Computed values

Conduction electrons in DyTiO3Cl in C2/m was studied in hybrid DFT (HSE06) (remark: The electrons are so heavy that they may hop rather than move in bands, which the calculation assumes), where its Seebeck coefficient at 900 K (doping 1e+18 per cm³) equals -797 μV/K, its Seebeck coefficient at 900 K (doping 1e+19 per cm³) equals -598 μV/K, its Seebeck coefficient at 900 K (doping 1e+20 per cm³) equals -400 μV/K and its Seebeck coefficient at 900 K (doping 1e+21 per cm³) equals -198 μV/K.
Conduction electrons in tungsten(VI) oxide in P2_12_12_1 was studied in HSE06 + SOC, where its Seebeck coefficient at 900 K (doping 1e+18 per cm³) equals -694 μV/K, its Seebeck coefficient at 900 K (doping 1e+19 per cm³) equals -496 μV/K, its Seebeck coefficient at 900 K (doping 1e+20 per cm³) equals -300 μV/K and its Seebeck coefficient at 900 K (doping 1e+21 per cm³) equals -125 μV/K.
Within HSE06 + SOC, conduction electrons in Sr2Ca2Bi2Se in I4/mmm is found to have a Seebeck coefficient at 900 K (doping 1e+18 per cm³) of -304 μV/K, a Seebeck coefficient at 900 K (doping 1e+19 per cm³) of -229 μV/K and a Seebeck coefficient at 900 K (doping 1e+20 per cm³) of -125 μV/K.
Within r²SCAN + SOC, electrons in BaAu2GeSeS3 in P1 (remark: The undoped crystal's own electrons and holes change the coefficient by 10 μV/K or more up to 10¹⁸ per cm³ at 900 K, and the second set's often at heavier doping and lower temperature too. Those values hang on the gap, and on giving electrons and holes the same relaxation time. r2SCAN usually makes a gap too narrow. HSE06 gives these bands a gap of 1.44 eV) is found to have a Seebeck coefficient at 900 K (doping 1e+18 per cm³) of -561 μV/K, a Seebeck coefficient at 900 K (doping 1e+19 per cm³) of -380 μV/K, a Seebeck coefficient at 900 K (doping 1e+20 per cm³) of -201 μV/K and a Seebeck coefficient at 900 K (doping 1e+21 per cm³) of -78 μV/K.
P-type carriers in lithium propionate in P2_1/c was studied in r²SCAN + SOC (remark: The holes are so heavy that they may hop rather than move in bands, which the calculation assumes), where its Seebeck coefficient at 900 K (doping 1e+18 per cm³) equals 913 μV/K, its Seebeck coefficient at 900 K (doping 1e+19 per cm³) equals 715 μV/K, its Seebeck coefficient at 900 K (doping 1e+20 per cm³) equals 516 μV/K and its Seebeck coefficient at 900 K (doping 1e+21 per cm³) equals 318 μV/K.
Conduction electrons in Sr2(O2)F2 in C2/m was studied in r²SCAN + SOC, where its Seebeck coefficient at 900 K (doping 1e+18 per cm³) equals -770 μV/K, its Seebeck coefficient at 900 K (doping 1e+19 per cm³) equals -572 μV/K, its Seebeck coefficient at 900 K (doping 1e+20 per cm³) equals -374 μV/K and its Seebeck coefficient at 900 K (doping 1e+21 per cm³) equals -181 μV/K.
Within r²SCAN + SOC, electrons in Ag2S in Cmcm is found to have a Seebeck coefficient at 900 K (doping 1e+18 per cm³) of -559 μV/K, a Seebeck coefficient at 900 K (doping 1e+19 per cm³) of -364 μV/K, a Seebeck coefficient at 900 K (doping 1e+20 per cm³) of -194 μV/K and a Seebeck coefficient at 900 K (doping 1e+21 per cm³) of -106 μV/K.
Within HSE06 + SOC, p-type carriers in CuInGeSe4 in I-4 is found to have a Seebeck coefficient at 900 K (doping 1e+18 per cm³) of 722 μV/K, a Seebeck coefficient at 900 K (doping 1e+19 per cm³) of 524 μV/K, a Seebeck coefficient at 900 K (doping 1e+20 per cm³) of 333 μV/K and a Seebeck coefficient at 900 K (doping 1e+21 per cm³) of 164 μV/K.
Within HSE06 + SOC, electrons in Al2(SO4)(OH)3Cl·6H2O in C2/c is found to have a Seebeck coefficient at 900 K (doping 1e+18 per cm³) of -548 μV/K, a Seebeck coefficient at 900 K (doping 1e+19 per cm³) of -351 μV/K and a Seebeck coefficient at 900 K (doping 1e+20 per cm³) of -168 μV/K.
Conduction electrons in RbAuBr3 in C2/m was studied in r²SCAN + SOC (remark: The undoped crystal's own electrons and holes change the coefficient by 10 μV/K or more up to 10¹⁹ per cm³ at 600 K and up to 10¹⁹ at 900 K, and the second set's often at heavier doping and lower temperature too. Those values hang on the gap, and on giving electrons and holes the same relaxation time. r2SCAN usually makes a gap too narrow. HSE06 gives these bands a gap of 0.76 eV), where its Seebeck coefficient at 900 K (doping 1e+18 per cm³) equals -90 μV/K, its Seebeck coefficient at 900 K (doping 1e+19 per cm³) equals -183 μV/K, its Seebeck coefficient at 900 K (doping 1e+20 per cm³) equals -162 μV/K and its Seebeck coefficient at 900 K (doping 1e+21 per cm³) equals -54 μV/K.
P-type carriers in indium phosphate in Pnma was studied in r²SCAN + SOC, where its Seebeck coefficient at 900 K (doping 1e+18 per cm³) equals 818 μV/K, its Seebeck coefficient at 900 K (doping 1e+19 per cm³) equals 619 μV/K, its Seebeck coefficient at 900 K (doping 1e+20 per cm³) equals 421 μV/K and its Seebeck coefficient at 900 K (doping 1e+21 per cm³) equals 222 μV/K.
Within HSE06 + SOC, holes in BaTeO4 in P21/c is found to have a Seebeck coefficient at 900 K (doping 1e+18 per cm³) of 813 μV/K, a Seebeck coefficient at 900 K (doping 1e+19 per cm³) of 615 μV/K, a Seebeck coefficient at 900 K (doping 1e+20 per cm³) of 417 μV/K and a Seebeck coefficient at 900 K (doping 1e+21 per cm³) of 223 μV/K.
Electrons in Sr3Al3N5 in P-1 was studied in r²SCAN + SOC, where its Seebeck coefficient at 900 K (doping 1e+18 per cm³) equals -514 μV/K, its Seebeck coefficient at 900 K (doping 1e+19 per cm³) equals -320 μV/K, its Seebeck coefficient at 900 K (doping 1e+20 per cm³) equals -151 μV/K and its Seebeck coefficient at 900 K (doping 1e+21 per cm³) equals -60 μV/K.
Conduction electrons in tin disulfide in R-3m was studied in HSE06 + SOC, where its Seebeck coefficient at 900 K (doping 1e+18 per cm³) equals -693 μV/K, its Seebeck coefficient at 900 K (doping 1e+19 per cm³) equals -494 μV/K, its Seebeck coefficient at 900 K (doping 1e+20 per cm³) equals -298 μV/K and its Seebeck coefficient at 900 K (doping 1e+21 per cm³) equals -120 μV/K.
Electrons in SrO2 in Pnma was studied in HSE06 + SOC, where its Seebeck coefficient at 900 K (doping 1e+18 per cm³) equals -706 μV/K, its Seebeck coefficient at 900 K (doping 1e+19 per cm³) equals -507 μV/K, its Seebeck coefficient at 900 K (doping 1e+20 per cm³) equals -312 μV/K and its Seebeck coefficient at 900 K (doping 1e+21 per cm³) equals -131 μV/K.
P-type carriers in 1T-platinum disulfide was studied in r²SCAN + SOC (remark: The undoped crystal's own electrons and holes change the coefficient by 10 μV/K or more up to 10¹⁸ per cm³ at 600 K and up to 10¹⁹ at 900 K, and the second set's often at heavier doping and lower temperature too. Those values, of which some even have their sign reversed, hang on the gap, and on giving electrons and holes the same relaxation time. r2SCAN usually makes a gap too narrow. HSE06 gives these bands a gap of 1.29 eV), where its Seebeck coefficient at 900 K (doping 1e+18 per cm³) equals -54 μV/K, its Seebeck coefficient at 900 K (doping 1e+19 per cm³) equals 451 μV/K, its Seebeck coefficient at 900 K (doping 1e+20 per cm³) equals 367 μV/K and its Seebeck coefficient at 900 K (doping 1e+21 per cm³) equals 180 μV/K.
P-type carriers in hafnia in Pbca was studied in r²SCAN + SOC, where its Seebeck coefficient at 900 K (doping 1e+18 per cm³) equals 784 μV/K, its Seebeck coefficient at 900 K (doping 1e+19 per cm³) equals 585 μV/K, its Seebeck coefficient at 900 K (doping 1e+20 per cm³) equals 387 μV/K and its Seebeck coefficient at 900 K (doping 1e+21 per cm³) equals 187 μV/K.
P-type carriers in hexagonal gallium(II) sulfide was studied in r²SCAN + SOC, where its Seebeck coefficient at 900 K (doping 1e+18 per cm³) equals 620 μV/K, its Seebeck coefficient at 900 K (doping 1e+19 per cm³) equals 421 μV/K and its Seebeck coefficient at 900 K (doping 1e+20 per cm³) equals 226 μV/K.
Within r²SCAN + SOC, electrons in SnSi2O6 in C2/c is found to have a Seebeck coefficient at 900 K (doping 1e+18 per cm³) of -548 μV/K, a Seebeck coefficient at 900 K (doping 1e+19 per cm³) of -351 μV/K and a Seebeck coefficient at 900 K (doping 1e+20 per cm³) of -168 μV/K.
Electrons in Nd2HgO4 in C2/m was studied in r²SCAN + SOC, where its Seebeck coefficient at 900 K (doping 1e+18 per cm³) equals -662 μV/K, its Seebeck coefficient at 900 K (doping 1e+19 per cm³) equals -464 μV/K, its Seebeck coefficient at 900 K (doping 1e+20 per cm³) equals -268 μV/K and its Seebeck coefficient at 900 K (doping 1e+21 per cm³) equals -81 μV/K.
Within HSE06 + SOC, holes in MgZn7O8 in P3m1 is found to have a Seebeck coefficient at 900 K (doping 1e+18 per cm³) of 804 μV/K, a Seebeck coefficient at 900 K (doping 1e+19 per cm³) of 605 μV/K, a Seebeck coefficient at 900 K (doping 1e+20 per cm³) of 408 μV/K and a Seebeck coefficient at 900 K (doping 1e+21 per cm³) of 217 μV/K.
Within HSE06 + SOC, p-type carriers in AgNbO(SeO3)2 in Cmcm (remark: The holes are so heavy that they may hop rather than move in bands, which the calculation assumes) is found to have a Seebeck coefficient at 900 K (doping 1e+18 per cm³) of 808 μV/K, a Seebeck coefficient at 900 K (doping 1e+19 per cm³) of 609 μV/K, a Seebeck coefficient at 900 K (doping 1e+20 per cm³) of 410 μV/K and a Seebeck coefficient at 900 K (doping 1e+21 per cm³) of 207 μV/K.
Within r²SCAN + SOC, conduction electrons in K2NiF4-type Sr2ZrO4 is found to have a Seebeck coefficient at 900 K (doping 1e+18 per cm³) of -623 μV/K, a Seebeck coefficient at 900 K (doping 1e+19 per cm³) of -425 μV/K, a Seebeck coefficient at 900 K (doping 1e+20 per cm³) of -227 μV/K and a Seebeck coefficient at 900 K (doping 1e+21 per cm³) of -55 μV/K.
Conduction electrons in C10H18CaO5 in P-1 was studied in HSE06 + SOC (remark: The electrons are so heavy that they may hop rather than move in bands, which the calculation assumes), where its Seebeck coefficient at 900 K (doping 1e+18 per cm³) equals -776 μV/K, its Seebeck coefficient at 900 K (doping 1e+19 per cm³) equals -578 μV/K, its Seebeck coefficient at 900 K (doping 1e+20 per cm³) equals -380 μV/K and its Seebeck coefficient at 900 K (doping 1e+21 per cm³) equals -182 μV/K.